Calculated properties

- orthorhombic CaMo2O4 [Pnma]: r²SCAN+U volume per atom 12 Å³/atom
- rhombohedral Sr2AuAs [R-3m]: r²SCAN+rVV10 elastic shear modulus 19.0 GPa, Young's modulus (Y) 47.9 GPa, Poisson's ratio (μ) 0.26, mass density 5.86 g cm⁻³, bulk modulus 31.0 GPa, elastic anisotropy index Aᵁ 2.8
- hexagonal MoSe2(0001)/cubic SnF3(110) interface: r²SCAN+rVV10 work of separation 0.204 J m-2, closest atomic contact across the interface 3.10 Å, interfacial dipole -0.0887 eV
- monoclinic La(SO4)Cl [P21/c]: r²SCAN formation energy -2.4 eV atom⁻¹
- trigonal AgUNbO6 [P-31c]: r²SCAN convex hull distance ΔE_hull 53 meV per atom, atomization energy per atom 6.08 eV atom⁻¹, mass density 6.90 g cm⁻³, ΔE_f with SOC -2.577 eV atom⁻¹
- HgGa4P4Se [R3m], Ni on Ga's site, site 3a at 0 0 0.59: r²SCAN with HSE06 band edges (0/1-) charge transition level above the VBM 0.26 eV, (0/1-) charge transition level below the CBM 1.38 eV, (1-/2-) charge transition level above the VBM 1.07 eV, (1-/2-) charge transition level below the CBM 0.56 eV
- monoclinic Cu2AlS3 [Cc]: r²SCAN elastic modulus c44 21.4 GPa, elastic modulus c55 28.0 GPa, elastic modulus c66 36.2 GPa, elastic modulus c15 11.2 GPa, elastic modulus c25 -12.6 GPa, elastic modulus c35 -2.9 GPa
- triclinic W2Mo8AlNi [P-1]: WC calculated electronic band gap 0.0 eV
- trigonal ZnAlB [P3m1]: r²SCAN L* value 89, color coordinate a* 1, b* (CIELAB color) -1, metric chroma C*_ab 2
- Ti(0001) on top of TiSi2(001) (C49 type): r²SCAN+rVV10 interface distance d_int 1.90 Å
- tetragonal Fe8Ir [I4/mmm]: r²SCAN iron 3d density of states at the Fermi energy per eV per iron atom 0.63, iridium 5d density of states at the Fermi energy per eV per iridium atom 0.47
- monoclinic NaCa3Mg3FeSi8O24 [P2]: r²SCAN+U average Bader volume per Na atom 8.0 Å3, average Bader volume per Ca atom 11.6 Å3, average Bader volume per Mg atom 4.5 Å3, average Bader volume per Fe atom 7.6 Å3, average Bader volume per Si atom 2.8 Å3, average Bader volume per O atom 14.6 Å3
- Rb3K(CO3)2 [P-3m1]: r²SCAN closest C–O contact distance 1.29 Å, closest K–O contact distance 2.68 Å, closest Rb–O contact distance 2.84 Å
- trigonal Ba3CaRu2O9 [P-3m1]: r²SCAN calculated electronic band gap 0.0 eV
- HfMnNiAl5 [I4mm]: r²SCAN elastic modulus c11 182 GPa, elastic modulus c12 71.7 GPa, elastic modulus c13 91.2 GPa, elastic modulus c33 185 GPa, elastic modulus c44 105 GPa, elastic modulus c66 57.9 GPa
- MnVRh2 [P4/mmm], 3 + 3 superlattice: MACE-MPA-0 (machine-learned potential) (remark: not the ground state) formation energy -0.3 eV atom⁻¹
- trigonal RbHgCrF6 [P312]: r²SCAN+U calculated electronic band gap 2.6 eV
- monoclinic YInSe3 [P21/m]: r²SCAN+rVV10 closest In–Se contact distance 2.59 Å, closest Y–Se contact distance 2.82 Å
- CaYRu2Si4 [Pm]: r²SCAN R(450 nm) 41 %, R(550 nm) 41 %, R(633 nm) 42 %, R(650 nm) 42 %
- tetragonal RbGa3 [I-4m2]: r²SCAN total magnetic moment per atom 0.0 μB/atom
- trigonal PbAc3Ga5O14 [P321]: r²SCAN closest Ga–O contact distance 1.81 Å, closest Pb–O contact distance 2.17 Å, closest Ac–O contact distance 2.53 Å
- hexagonal Y3WO6(BO3) [P63]: r²SCAN shifted to the HSE06 gap long-wavelength limit of the optical refractive index n_∞ 2.00, clamped-ion dielectric permittivity ε(∞) 4.01, 589 nm refractive index 2.04, Δn(λ → ∞) 0.038, birefringence Δn at 589 nm 0.044, Abbe no. 36
- monoclinic BaBi2 [C2/m]: r²SCAN+rVV10 volume per atom 39 Å³/atom
- monoclinic Ag2Pd(NO2)4 [P21/c]: r²SCAN number of 4d electrons per silver atom in filled states 9.9, DOS-weighted average of E − E_VBM over occupied Ag 4d states -1.48 eV, number of 4d electrons per palladium atom in filled states 8.8, DOS-weighted average of E − E_VBM over occupied Pd 4d states -2.37 eV, number of 2p electrons per nitrogen atom in filled states 2.5, DOS-weighted average of E − E_VBM over occupied N 2p states -7.78 eV